{"formula": "InNaPo2", "sg": "I4/mcm", "xc": "r²SCAN+rVV10", "E_f [eV/atom]": -0.6}
{"formula": "Ag2CdSe2SiTe2", "sg": "C2", "case": "missing selenium atom", "xc": "DD-RSH-CAM", "ε(2+/0) − Ev [eV]": 0.20, "Ec − ε(2+/0) [eV]": 1.40, "ε(0/-) − Ev [eV]": 1.40, "Ec − ε(0/-) [eV]": 0.20}
{"formula": "Ba4SiI4", "sg": "C2/m", "xc": "r²SCAN+rVV10", "E_f [eV/atom]": -1.6}
{"formula": "SrAg2AlSe4", "sg": "I222", "xc": "r²SCAN+rVV10", "average volume per atom [Å^3/atom]": 24}
{"formula": "blödite-type Na2Mn(SO4)2·4H2O", "xc": "r²SCAN+U", "remark": "without LO-TO splitting", "highest optical phonon frequency at Γ [1/cm]": 3524}
{"formula": "FeVSe2", "sg": "P-4m2", "xc": "r²SCAN + spin-orbit coupling", "magnetocrystalline anisotropy coefficient [MJ/m³]": -0.048, "magnetocrystalline energy [meV per magnetic atom]": -0.012, "spin-only magnetisation [T]": 0.14}
{"formula": "bcc sulfur hexafluoride", "sg": "Im-3m", "xc": "DD-RSH-CAM", "calculated band-gap energy [eV]": 15.7}
{"formula": "BeCd4Se5", "sg": "I-4", "xc": "r²SCAN+rVV10", "remark": "without LO-TO splitting", "highest optical phonon frequency at Γ [1/cm]": 446}